Computed values

Calculations on RbLiCoBr₄ [P2₁/m] with r2SCAN+U+rVV10 yield a density of states effective mass for electrons of 13 m0, a 300 K effective density of conduction-band states NC of 1.2e+21 per cm³, a CB1–CB2 separation within the CBM spin channel of 0.04 eV, a valence-band hole effective mass of 1.6 m0, a hole density-of-states effective mass of 2.6 m0 and an effective density of states for holes at T = 300 K of 1.1e+20 per cm³.
With r2SCAN+U, we obtain for SrV₂(P₂O₇)₂ [P1̄] a density of states effective mass for electrons of 14 m0, a 300 K effective density of conduction-band states NC of 1.2e+21 per cm³, a CB1–CB2 separation within the CBM spin channel of 0.04 eV, a spin splitting between the conduction band edges of 1.25 eV, a valence-band hole effective mass of 11 m0 and a hole density-of-states effective mass of 8.4 m0.
Calculations on CeNpO₂Te [I4mm] with DFT-r2SCAN yield a density of states effective mass for electrons of 5.1 m0, a 300 K effective density of conduction-band states NC of 2.9e+20 per cm³, a CB1–CB2 separation within the CBM spin channel of 0.08 eV, a valence-band hole effective mass of 9.1 m0, a hole density-of-states effective mass of 6.4 m0 and an effective density of states for holes at T = 300 K of 4e+20 per cm³.
Calculations on CsRbCdSn [P2₁/m] with DFT-r2SCAN yield a density of states effective mass for electrons of 0.64 m0, a 300 K effective density of conduction-band states NC of 1.3e+19 per cm³, a splitting between the lowest and second-lowest conduction bands of 0.59 eV, a valence-band hole effective mass of 2.1 m0, a hole density-of-states effective mass of 4.9 m0 and an effective density of states for holes at T = 300 K of 2.7e+20 per cm³.
Calculations on C18H16CoN14O2 [P-1] with r2SCAN+rVV10 yield a density of states effective mass for electrons of 11 m0, a 300 K effective density of conduction-band states NC of 9.4e+20 per cm³, a CB1–CB2 separation within the CBM spin channel of 0.40 eV, a spin splitting between the conduction band edges of 0.44 eV, a valence-band hole effective mass of 38 m0 and a hole density-of-states effective mass of 9.1 m0.
With r2SCAN+rVV10, we obtain for NH4BeCl3 [P1] a density of states effective mass for electrons of 0.46 m0, a 300 K effective density of conduction-band states NC of 7.9e+18 per cm³, a splitting between the lowest and second-lowest conduction bands of 1.08 eV, a valence-band hole effective mass of 11 m0, a hole density-of-states effective mass of 7.3 m0 and an effective density of states for holes at T = 300 K of 5e+20 per cm³.
Calculations on KCu(SO4)2 [P-1] with DFT-r2SCAN yield a density of states effective mass for electrons of 15 m0, a 300 K effective density of conduction-band states NC of 1.5e+21 per cm³, a valence-band hole effective mass of 6.8 m0, a hole density-of-states effective mass of 10 m0, an effective density of states for holes at T = 300 K of 8.3e+20 per cm³ and an energy offset between the first and second valence bands of 0.07 eV.
With r2SCAN+U, we obtain for Li2CeMoO4 [I-4m2] a density of states effective mass for electrons of 2.4 m0, a 300 K effective density of conduction-band states NC of 9.4e+19 per cm³, a CB1–CB2 separation within the CBM spin channel of 0.26 eV, a hole density-of-states effective mass of 34 m0, an effective density of states for holes at T = 300 K of 5e+21 per cm³ and a splitting between the top valence band and the next same-spin band of 2.24 eV.
With r2SCAN+U, we obtain for KCe₂Cl₄F₃ [Cmmm] a density of states effective mass for electrons of 12 m0, a 300 K effective density of conduction-band states NC of 9.9e+20 per cm³, a CB1–CB2 separation within the CBM spin channel of 0.00 eV, a spin splitting between the conduction band edges of 0.83 eV, a hole density-of-states effective mass of 22 m0 and an effective density of states for holes at T = 300 K of 2.6e+21 per cm³.
Calculations on Na₃PuO₄(O₂) [P2₁/c] with DFT-r2SCAN yield a density of states effective mass for electrons of 9.2 m0, a 300 K effective density of conduction-band states NC of 6.9e+20 per cm³, a CB1–CB2 separation within the CBM spin channel of 0.00 eV, a valence-band hole effective mass of 3.4 m0, a hole density-of-states effective mass of 4.4 m0 and an effective density of states for holes at T = 300 K of 2.3e+20 per cm³.
With DFT-r2SCAN, we obtain for Cs₂PbZr₃O₈ [R3m] a density of states effective mass for electrons of 0.71 m0, a 300 K effective density of conduction-band states NC of 1.5e+19 per cm³, a splitting between the lowest and second-lowest conduction bands of 0.24 eV, a valence-band hole effective mass of 4.2 m0, a hole density-of-states effective mass of 7.4 m0 and an effective density of states for holes at T = 300 K of 5.1e+20 per cm³.
With DFT-r2SCAN, we obtain for Rb₂KInF₆ [P2₁/c] a density of states effective mass for electrons of 0.58 m0, a 300 K effective density of conduction-band states NC of 1.1e+19 per cm³, a splitting between the lowest and second-lowest conduction bands of 1.23 eV, a valence-band hole effective mass of 7.9 m0, a hole density-of-states effective mass of 19 m0 and an effective density of states for holes at T = 300 K of 2.1e+21 per cm³.
Calculations on Sm2ReO5 [P4/n] with DFT-r2SCAN yield a density of states effective mass for electrons of 1.1 m0, a 300 K effective density of conduction-band states NC of 2.9e+19 per cm³, a splitting between the lowest and second-lowest conduction bands of 0.24 eV, a valence-band hole effective mass of 2.6 m0, a hole density-of-states effective mass of 4.6 m0 and an effective density of states for holes at T = 300 K of 2.5e+20 per cm³.
Calculations on C₄H₂₂Cl₃O₁₀Pr [P1̄] with r2SCAN+rVV10 yield a density of states effective mass for electrons of 0.67 m0, a 300 K effective density of conduction-band states NC of 1.4e+19 per cm³, a splitting between the lowest and second-lowest conduction bands of 0.89 eV, a valence-band hole effective mass of 8.4 m0, a hole density-of-states effective mass of 7.5 m0 and an effective density of states for holes at T = 300 K of 5.1e+20 per cm³.
With DFT-r2SCAN, we obtain for Li₃TaO₄ [C2/m] a density of states effective mass for electrons of 2.2 m0, a 300 K effective density of conduction-band states NC of 8e+19 per cm³, a splitting between the lowest and second-lowest conduction bands of 2.28 eV, a valence-band hole effective mass of 1.5 m0, a hole density-of-states effective mass of 2.5 m0 and an effective density of states for holes at T = 300 K of 1e+20 per cm³.
Calculations on Ra₂AmS₆ [P4₂/nmc] with r2SCAN+rVV10 yield a density of states effective mass for electrons of 7.5 m0, a 300 K effective density of conduction-band states NC of 5.1e+20 per cm³, a CB1–CB2 separation within the CBM spin channel of 0.00 eV, a spin splitting between the conduction band edges of 1.37 eV, a valence-band hole effective mass of 1.2 m0 and a hole density-of-states effective mass of 2.6 m0.
Calculations on C6H6ClCuNO3 [P-1] with r2SCAN+rVV10 yield a density of states effective mass for electrons of 12 m0, a 300 K effective density of conduction-band states NC of 1.1e+21 per cm³, a CB1–CB2 separation within the CBM spin channel of 0.09 eV, a valence-band hole effective mass of 4.0 m0, a hole density-of-states effective mass of 7.2 m0 and an effective density of states for holes at T = 300 K of 4.9e+20 per cm³.
With r2SCAN+rVV10, we obtain for BaTlInAs₂ [C2/m] a density of states effective mass for electrons of 1.0 m0, a 300 K effective density of conduction-band states NC of 2.5e+19 per cm³, a splitting between the lowest and second-lowest conduction bands of 1.02 eV, a valence-band hole effective mass of 0.45 m0, a hole density-of-states effective mass of 0.79 m0 and an effective density of states for holes at T = 300 K of 1.8e+19 per cm³.
Calculations on RuAs₄ [P1̄] with DFT-r2SCAN yield a density of states effective mass for electrons of 0.76 m0, a 300 K effective density of conduction-band states NC of 1.7e+19 per cm³, a splitting between the lowest and second-lowest conduction bands of 0.54 eV, a valence-band hole effective mass of 0.66 m0, a hole density-of-states effective mass of 1.8 m0 and an effective density of states for holes at T = 300 K of 6e+19 per cm³.
With r2SCAN+U, we obtain for Na₂InUCl₈ [P2/m] a density of states effective mass for electrons of 0.53 m0, a 300 K effective density of conduction-band states NC of 9.7e+18 per cm³, a CB1–CB2 separation within the CBM spin channel of 1.68 eV, a spin splitting between the conduction band edges of 0.12 eV, a hole density-of-states effective mass of 23 m0 and an effective density of states for holes at T = 300 K of 2.8e+21 per cm³.
With r2SCAN+rVV10, we obtain for BaCeCuSe₂S [Cmcm] a density of states effective mass for electrons of 0.64 m0, a 300 K effective density of conduction-band states NC of 1.3e+19 per cm³, a CB1–CB2 separation within the CBM spin channel of 0.42 eV, a hole density-of-states effective mass of 29 m0, an effective density of states for holes at T = 300 K of 3.9e+21 per cm³ and a splitting between the top valence band and the next same-spin band of 0.00 eV.
Calculations on Mg2Nb2VO8 [C2/c] with r2SCAN+U yield a density of states effective mass for electrons of 8.3 m0, a 300 K effective density of conduction-band states NC of 6e+20 per cm³, a CB1–CB2 separation within the CBM spin channel of 0.01 eV, a valence-band hole effective mass of 12 m0, a hole density-of-states effective mass of 13 m0 and an effective density of states for holes at T = 300 K of 1.2e+21 per cm³.
Calculations on FrLi₂H₃ [Cmcm] with DFT-r2SCAN yield a density of states effective mass for electrons of 0.71 m0, a 300 K effective density of conduction-band states NC of 1.5e+19 per cm³, a splitting between the lowest and second-lowest conduction bands of 0.00 eV, a valence-band hole effective mass of 2.9 m0, a hole density-of-states effective mass of 6.8 m0 and an effective density of states for holes at T = 300 K of 4.5e+20 per cm³.
Calculations on Cd₂(HF₂)(PF₆)F₂ [P1̄] with DFT-r2SCAN yield a density of states effective mass for electrons of 0.54 m0, a 300 K effective density of conduction-band states NC of 1e+19 per cm³, a splitting between the lowest and second-lowest conduction bands of 2.36 eV, a valence-band hole effective mass of 6.9 m0, a hole density-of-states effective mass of 14 m0 and an effective density of states for holes at T = 300 K of 1.2e+21 per cm³.